Computed values

| crystal | theory | remark | electron barrier [eV] | hole barrier [eV] |
|---|---|---|---|---|
| Yb on F-terminated diamond(001) | r2SCAN with HSE06 band edges | this method failed its lab check | 0.32 | 4.97 |